Calculated properties

BaPbN2C2S2Cl2 (Pm); SevenNet-l3i5 (machine-learned potential); unit cell volume (Z = 1) 237.0 Å³
CuVPCl (Fmm2); PBE+D3(BJ) (remark: not the ground state); cell volume V 238.7 Å³; number of atoms in the cell 16; volume per atom 14.92 Å³
Ga3MnNi12 (P4/mmm); r2SCAN; cell volume V (Z = 1) 177.8 Å³; volume per atom 11.11 Å³
KGe2N3 (Cmc21); r2SCAN+rVV10; conventional cell volume 311.0 Å³; number of formula units Z 4; volume per atom 12.96 Å³